Computed values

compound  symmetry  case  functional  result
tetragonal Ba₃Sr₂Sc₄NbO₁₃  P4/mmm, No. 123  -  DFT (PBEsol)  specific surface energy of the easiest face in its most favourable termination 0.41 J/m2; work function ϕ of the energetically favoured termination of the easiest-to-form crystal face 1.57 eV
BaAg2Cl8  I422  -  r2SCAN meta-GGA  lowest ω_opt(Γ) (< 0 if imaginary) 30.93 cm-1
tetragonal barium rhodium antimonide (BaRh₂Sb₂)  I4/mmm, No. 139  -  DFT (PBEsol)  density of electronic states g(E) within roughly 0.2 eV on either side of the Fermi level 0.722 states/eV per atom
Au7Zn2Ga2  Imm2  -  r2SCAN meta-GGA  ε1 at 633 nm -17; imaginary permittivity ε″ at 633 nm 15
LaCu2GaSi  I4mm  -  r2SCAN meta-GGA  11 component of the elastic stiffness tensor in Voigt notation 193 GPa; 12 component of the elastic stiffness tensor in Voigt notation 48.0 GPa; 13 component of the elastic stiffness tensor in Voigt notation 72.3 GPa; 33 component of the elastic stiffness tensor in Voigt notation 152 GPa; 44 component of the elastic stiffness tensor in Voigt notation 65.9 GPa; 66 component of the elastic stiffness tensor in Voigt notation 53.5 GPa
monoclinic cobalt zinc boride (Co₂ZnB)  C2/m, No. 12  -  DFT (PBEsol)  average volume per atom 9.6 Å³/atom
Sc2Ru6B  Fm-3m  -  DFT-LDA  density of electronic states g(E) within roughly 0.2 eV on either side of the Fermi level 1.394 states/eV per atom
SbPS4  P-1  Sb vacancy, site 2i at 0.09 0.5 0.32, in the growth that favours it most  r2SCAN+rVV10 with HSE06 band edges  formation energy (EF = Eg/2) 0.56 eV
triclinic BaGe₂O₅  P1̄, No. 2  -  DFT (PBEsol)  E_f -2.08 eV atom⁻¹
tetragonal calcium magnesium zinc oxide (CaMgZn₂O₄)  I4̄2m, No. 121  -  r2SCAN meta-GGA  EFG Vzz (O) 6.41 ×10²¹ V/m²; O-site field-gradient asymmetry parameter 0.85; magnitude of the O quadrupole coupling constant 3.97 MHz; highest NQR transition frequency for O 1.08 MHz
tetragonal magnesium zinc selenide (MgZn₃Se₄)  I4̄2m, No. 121  -  HSE06 hybrid DFT  electronic contribution to the dielectric constant 5.51; refractive index n 2.35; optical birefringence 0.001; electronic zero-frequency reflectivity R(0) 0.162; electronic polarisability 27.1 Å³ per formula unit
Mg2Ni3As  R-3m  -  MACE-MPA-0 (machine-learned potential)  compression modulus 112 GPa